First-principles data

baddeleyite (zirconium dioxide), temperature: 600 by Boltzmann equation in PET-MAD (on a structure that the potential relaxed and DFT didn't) -> MFP below which phonons contribute 50% of κ_lat at 600 K (ML potential, BTE) 7.4 nm